At the r²SCAN+rVV10 level, Cs2SrSnBr6 in P4/mmm shows a CBM effective mass of 0.28 m_e.

At the r2SCAN meta-GGA level, hexagonal La2O2S in P-3m1, no. 164 shows a CBM effective mass of 1.20 m_e.

According to r²SCAN+rVV10, WMoTe2Se2 in P-3m1 has a CBM effective mass of 0.47 m_e.

According to r2SCAN meta-GGA, Tl2NpO4 in I4/mmm has a CBM effective mass of 2.10 m_e.

According to HSE06 hybrid DFT, KBaBi in F-43m has a CBM effective mass of 0.19 m_e.

According to HSE06+D3, H3PO4 in Cm (at 1 GPa) has a CBM effective mass of 0.50 m_e.

At the SCAN+rVV10 level, ordered In0.4Ga0.4Al0.2P in I-4m2, no. 119 shows a CBM effective mass of 0.21 m_e.

According to r2SCAN meta-GGA, Ba2SrAl2O6 in C2/m, no. 12 has a CBM effective mass of 0.45 m_e.

At the r²SCAN+rVV10 level, α-Tl2TeO3 shows a CBM effective mass of 0.65 m_e.

At the r2SCAN meta-GGA level, Sr2VN3 in Cmce shows a CBM effective mass of 0.79 m_e.

According to non-SCC DFTB+LJ (tight binding), rhombohedral BN (at 4.5 GPa) has a CBM effective mass of 0.79 m_e.

According to r2SCAN meta-GGA, K2Cd2(SO4)3 in P212121 has a CBM effective mass of 0.57 m_e.

At the r²SCAN+rVV10 level, Cs2BiGaBr6 in I4/m, no. 87 shows a CBM effective mass of 0.22 m_e.

At the TPSS level, C2H3AuClN in P2_1/m, no. 11 (at 0.5 GPa) (remark: doubtful) shows a CBM effective mass of 1.05 m_e.

At the r²SCAN+D3(BJ) level, ordered Hf0.5Zr0.25Ti0.25SSe in C2/m, no. 12 (remark: doubtful) shows a CBM effective mass of 0.50 m_e.

According to r2SCAN meta-GGA, CaZrTeO6 in P-31c, no. 163 has a CBM effective mass of 1.00 m_e.